{"compound": "rhombohedral Cd3AlSbTe3", "space_group": "R3m", "method": "r²SCAN+D3", "net moment per formula unit [μB]": 0.00}
{"compound": "double perovskite cesium sodium iron chloride", "space_group": "Fm-3m", "method": "r²SCAN+rVV10", "remark": "in its own antiferromagnetic order", "magnetic moment [μB/formula unit]": 0.00}
{"compound": "monoclinic Hf2TiCrN4", "space_group": "P2/m", "method": "HSE06", "remark": "another spin order may be lower", "net magnetic moment [μB/formula unit]": 1.71}
{"compound": "trigonal thallous tungstate", "space_group": "P-3m1", "method": "r²SCAN+rVV10", "net magnetic moment [μB per formula unit]": 0.00}
{"compound": "monoclinic CuSn2GeO4", "space_group": "Cm", "method": "LDA", "magnetic moment [μB per formula unit]": 0.01}
{"compound": "VSeTe", "space_group": "P-3m1", "method": "r²SCAN", "remark": "another spin order may be lower", "total spin moment per formula unit [μB]": 0.97}
{"compound": "Nb2Mn3Si", "space_group": "P63/mmc", "method": "r²SCAN", "remark": "other calculations of this phase find no net moment", "total magnetic moment per formula unit [μB]": 3.83}
{"compound": "monoclinic V5Se4", "space_group": "C2/m", "method": "r²SCAN", "total spin moment [μB/formula unit]": 0.00}
{"compound": "smithsonite (ZnCO3)", "space_group": "R-3c", "method": "r²SCAN+rVV10", "total spin moment [μB/formula unit]": 0.00}
{"compound": "cubic NaMg6GaO8", "space_group": "Fm-3m", "method": "r²SCANh", "magnetic moment [μB/formula unit]": 0.00}
{"compound": "Nb3Ir", "space_group": "Pm-3n", "method": "BLYP", "magnetic moment per formula unit [μB]": 0.00}
{"compound": "hexagonal TiTa2GeC2", "space_group": "P6_3mc", "method": "r²SCAN", "magnetic moment per formula unit [μB]": 0.00}
{"compound": "triclinic Bi8Zr3Ti5O28", "space_group": "P1", "method": "r²SCANh", "total magnetic moment per formula unit [μB]": 0.00}
{"compound": "c-boron nitride", "method": "r²SCAN+rVV10", "magnetic moment [μB/formula unit]": 0.00}
{"compound": "cubic Re12Os17", "space_group": "I-43m", "method": "r²SCAN", "total magnetic moment [μB/formula unit]": 0.00}
{"compound": "weberite-type La3TaO7", "space_group": "Cmcm", "method": "HSE06", "total spin moment [μB per formula unit]": 0.00}